Simulation summary

## Mn2AmCmO6 (space group Pmn2_1)
r2SCAN+U results
total moment μ_tot: 5 μB per formula unit
saturation magnetization: 0.49 T
spin polarization P at the Fermi energy: 17 %